formula; space group; theory; result
TiS₃; P2₁/m; PBE+D3; cell volume (8 atoms) 142.5 Å³
Sr2LuWO6; C2/m; DFT (PBEsol); "cell volume 268.1 Å³; number of atoms in the cell 20"
Pb₂GeSe₄; Ama2; DFT (PBEsol); cell volume (Z = 4) 760.3 Å³
Ruddlesden-Popper Ba₂SnO₄; -; hybrid DFT (HSE06); cell volume (14 atoms) 228.8 Å³
SnBiSbTe₄; R3m; r2SCAN+rVV10; "cell volume (hexagonal axes, Z = 3) 699.5 Å³; volume per atom 33.31 Å³"
V₅SiB₂; I4/mcm; DFT (PBE); "cell volume 359.0 Å³; number of atoms in the cell 32"
BeReN₂; P6₃/mmc; DFT (PBEsol); "cell volume (Z = 2) 65.29 Å³; volume per atom 8.162 Å³"
SrCo3Si7; R-3c; DFT (r2SCAN); "cell volume (hexagonal axes) 906.2 Å³; number of formula units Z 6"